Computed values

Within DFT (PBEsol), HgRhSiO4(OH) (Pnma) is found to have a formation energy of -1.38 eV/atom.

C6H14Cl2N2O2Zn (P-1) was studied in r2SCAN+rVV10, where its formation energy equals -0.35 eV/atom.

Within r2SCAN+rVV10, AsB₅P₄ (C222₁) is found to have a formation energy of -0.41 eV/atom.

ordered Ba₀.₅Sr₀.₅MgCoGa₂ (P4/mmm) (1 + 1 superlattice) was studied in DFT (r2SCAN), where its formation energy equals -0.24 eV/atom.

FeNiGa₆ intermetallic (Pmn2₁) was studied in DFT (LDA) (remark: doubtful: it includes the strain energy of another functional's geometry), where its formation energy equals -0.29 eV/atom.

TiV3N4 (Cmmm) (no spin) was studied in DFT (r2SCAN), where its formation energy equals -1.35 eV/atom.

Within r2SCAN+U, Ce7Ni2O16 (I41/amd) is found to have a formation energy of -3.31 eV/atom.

Within r2SCAN+rVV10, strontium rhodium germanide (SrRhGe) (P4/nmm) is found to have a formation energy of -0.75 eV/atom.